Simulation summary

Task: estimate the r2SCAN+rVV10 with HSE06 band edges result for Fm-3m YN(100) on Pm-3m SrTiO3(100).
Answer: valence-band edge of YN above that of SrTiO3 1.57 eV and conduction-band edge of YN above that of SrTiO3 -0.703 eV